Simulation summary

When Ti4GaSb [P4/mcc] is calculated with r²SCAN, the log-log slope of magnetic moment versus volume is 3.89 and the bulk modulus under hydrostatic loading is 110 GPa.

When BaGaCr2O8 [P-3] is calculated with r2SCAN+U, the log-log slope of magnetic moment versus volume is -0.05 and the bulk modulus under hydrostatic loading is 36.3 GPa.

We ran r²SCAN on tetragonal Ti4CoIr [P4/mmm, tetragonal] and found that its log-log slope of magnetic moment versus volume is 2.36 and its bulk modulus under hydrostatic loading is 163 GPa.

We ran r²SCAN on tetragonal TiTaIn2 [P4/mmm, tetragonal] and found that its log-log slope of magnetic moment versus volume is 4.83 and its bulk modulus under hydrostatic loading is 116 GPa.

When orthorhombic Ce2Al3Ge4 [Cmce, orthorhombic] is calculated with r²SCAN, the log-log slope of magnetic moment versus volume is 0.32 and the bulk modulus under hydrostatic loading is 73.2 GPa.

When tetragonal LaFe4Sn6 [I-42m, tetragonal] is calculated with r²SCAN, the log-log slope of magnetic moment versus volume is 0.77 and the bulk modulus under hydrostatic loading is 74.2 GPa.

When CrFe2 [P-3m1] is calculated with r²SCAN, the log-log slope of magnetic moment versus volume is 1.41 and the bulk modulus under hydrostatic loading is 190 GPa.

We ran r²SCAN on monoclinic Rh2Pd2Pt3 [C2/m, monoclinic] and found that its log-log slope of magnetic moment versus volume is 5.80 and its bulk modulus under hydrostatic loading is 223 GPa.

When tetragonal ScRu2Ga [P4/mmm, tetragonal] is calculated with r²SCAN, the log-log slope of magnetic moment versus volume is 8.01 and the bulk modulus under hydrostatic loading is 183 GPa.

We ran r²SCAN on Eu2GeOsO8 [C2] and found that its log-log slope of magnetic moment versus volume is 0.01.

We ran r²SCAN on tetragonal VRuPt2 [P4/mmm, tetragonal] and found that its log-log slope of magnetic moment versus volume is 4.75 and its bulk modulus under hydrostatic loading is 265 GPa.

When orthorhombic Sc3As2 [Pnma, orthorhombic] is calculated with r²SCAN, the log-log slope of magnetic moment versus volume is 0.66 and the bulk modulus under hydrostatic loading is 90.5 GPa.

When Sc6C2S [P-31m] is calculated with r²SCAN, the log-log slope of magnetic moment versus volume is 0.06 and the bulk modulus under hydrostatic loading is 78.3 GPa.

We ran r²SCAN on Heusler Pd2MnSn and found that its log-log slope of magnetic moment versus volume is 0.28 and its bulk modulus under hydrostatic loading is 141 GPa.

When C30H22Co2N4O10 [P-1] is calculated with r2SCAN+rVV10, the log-log slope of magnetic moment versus volume is 0.05 and the bulk modulus under hydrostatic loading is 18.1 GPa.

When Ti3Cu4Zn [P4/mmm] is calculated with r²SCAN, the log-log slope of magnetic moment versus volume is 1.42 and the bulk modulus under hydrostatic loading is 138 GPa.

When monoclinic SrCr5Se8 [Cm, monoclinic] is calculated with r²SCAN, the log-log slope of magnetic moment versus volume is 0.35 and the bulk modulus under hydrostatic loading is 53.1 GPa.

When orthorhombic NbNiRhIr [Pmmm, orthorhombic] is calculated with r²SCAN, the log-log slope of magnetic moment versus volume is 2.05 and the bulk modulus under hydrostatic loading is 271 GPa.

When orthorhombic Nb4Cr2Si5 [Ibam, orthorhombic] is calculated with r²SCAN, the log-log slope of magnetic moment versus volume is 3.46 and the bulk modulus under hydrostatic loading is 172 GPa.

When orthorhombic Y4IrSe3 [Cmmm, orthorhombic] is calculated with r²SCAN, the log-log slope of magnetic moment versus volume is 3.68 and the bulk modulus under hydrostatic loading is 70.7 GPa.

We ran r²SCAN on tetragonal LaY4Mg [P4/mmm, tetragonal] and found that its log-log slope of magnetic moment versus volume is 0.63 and its bulk modulus under hydrostatic loading is 38.0 GPa.

We ran r2SCAN+U on monoclinic CrSn(PO4)2 [P2_1/m, monoclinic] and found that its log-log slope of magnetic moment versus volume is 0.06 and its bulk modulus under hydrostatic loading is 41.7 GPa.

We ran r²SCAN on tetragonal V2Zn3 [I4/mmm, tetragonal] and found that its log-log slope of magnetic moment versus volume is 1.86 and its bulk modulus under hydrostatic loading is 113 GPa.

We ran r²SCAN on monoclinic Sc8PtAg2 [C2/m, monoclinic] and found that its log-log slope of magnetic moment versus volume is 0.05 and its bulk modulus under hydrostatic loading is 76.5 GPa.

When orthorhombic Sr6Zn2Al [Immm, orthorhombic] is calculated with r²SCAN, the log-log slope of magnetic moment versus volume is 0.12.

When hexagonal Y6CoGa2 [P-62m, hexagonal] is calculated with r²SCAN, the log-log slope of magnetic moment versus volume is 1.43 and the bulk modulus under hydrostatic loading is 54.9 GPa.

When VCrRh6 [P-6m2] is calculated with r²SCAN, the log-log slope of magnetic moment versus volume is 1.88 and the bulk modulus under hydrostatic loading is 256 GPa.

We ran r²SCAN on tetragonal BaSr4Ca5 [P4/mmm, tetragonal] and found that its log-log slope of magnetic moment versus volume is 1.26 and its bulk modulus under hydrostatic loading is 13.9 GPa.

We ran r²SCAN on tetragonal CrSiAsO [P4/nmm, tetragonal] and found that its log-log slope of magnetic moment versus volume is 0.22 and its bulk modulus under hydrostatic loading is 36.6 GPa.

When Sr2RhN2 [I4/mmm] is calculated with r²SCAN, the log-log slope of magnetic moment versus volume is -0.05.

We ran r²SCAN on monoclinic Sc4Co2Sn5 [P2/m, monoclinic] and found that its log-log slope of magnetic moment versus volume is 2.41 and its bulk modulus under hydrostatic loading is 76.8 GPa.

We ran r²SCAN on orthorhombic Rh3Pt4 [Immm, orthorhombic] and found that its log-log slope of magnetic moment versus volume is 15.4 and its bulk modulus under hydrostatic loading is 240 GPa.